First-principles data

Compound & Symmetry & Functional & Result \\
\hline
CsSnH & P2₁/m, no. 11 & r2SCAN+rVV10 shifted to the HSE06 gap & calculated E_onset − Eg 0.27 eV; optical absorption edge at 10 μm⁻¹ (direct transitions only) 1.61 eV; ideal solar cell efficiency for a 0.5 μm thick absorber with direct absorption only 23.8 % \\
Sr₂PdSi & Amm2, no. 38 & r2SCAN & palladium electric field gradient (Vzz) -15.5 ×10²¹ V/m²; asymmetry parameter of the electric field gradient at Pd 0.03; Pd quadrupolar coupling magnitude 248 MHz; highest-frequency Pd NQR line 74.4 MHz; silicon electric field gradient (Vzz) 1.44 ×10²¹ V/m²; asymmetry parameter of the electric field gradient at Si 0.72 \\
Ti3WIr2 & P4/mmm & r2SCAN & reflectivity for light of wavelength 450 nm 52 %; reflectivity for light of wavelength 550 nm 55 %; reflectivity for light of wavelength 633 nm 61 %; reflectivity for light of wavelength 650 nm 62 % \\
Y₃AlN₄ & I4/mmm, no. 139 & r2SCAN & calculated density 5.44 g/cc; decomposition energy ΔEd (compound minus competing phases) 314 meV per atom; atomisation energy per atom 5.95 eV/atom \\
RbCuPdS5 & P21/m & r2SCAN & Rb 4p orbital occupancy per atom 6.0; DOS-weighted average of E − E_VBM over occupied Rb 4p states -10.66 eV; Cu 3d orbital occupancy per atom 9.7; DOS-weighted average of E − E_VBM over occupied Cu 3d states -2.19 eV; Pd 4d orbital occupancy per atom 9.1; DOS-weighted average of E − E_VBM over occupied Pd 4d states -2.67 eV \\
CaGa₂Sb₂O₇ & R32, no. 155 & r2SCAN & position of the strongest Raman peak 603 cm-1; percentage share of the strongest Raman line in the spectrum's area 24; Raman efficiency dS/dΩ of the most intense line 150 ×10⁻⁹ per cm per sr; total Raman scattering efficiency 620 ×10⁻⁹ per cm per sr; mean optical dielectric constant 3.59 \\
RbGaBP2O8(OH) & P21/c & r2SCAN & electron density-of-states effective mass 0.53 mₑ; conduction-band effective DOS at 300 K 9.6e+18 cm^-3; energy separation to the next conduction band 1.36 eV; valence-band hole effective mass 6.1 mₑ; density of states effective mass of holes 10 mₑ; hole effective density of states (Nv) at 300 K 8.1e+20 cm^-3 \\
ScMnZn₁₁ & C2/m, no. 12 & r2SCAN & distance between nearest zinc atoms 2.52 Å; NN Mn–Zn separation 2.55 Å; NN Sc–Zn separation 3.05 Å \\